Calculations on monoclinic O<sub>4</sub>Y<sub>2</sub> (space group C2/m) with Boltzmann transport with scattering in proportion to the density of states (r2SCAN's bands fitted to HSE06's, with spin-orbit coupling) yield a thermopower at 600 K for electron doping of 10²¹ cm⁻³ in the DOS scattering model of -91 μV/K and a thermopower at 600 K for hole doping of 10²¹ cm⁻³ in the DOS scattering model of 172 μV/K.